Simulation summary

| compound | space group | case | method | surface energy [J/m^2] |
|---|---|---|---|---|
| AuIrTi | C2/m | (100)-oriented surface, t_film = 8.7 Å | r2SCAN | 1.95 |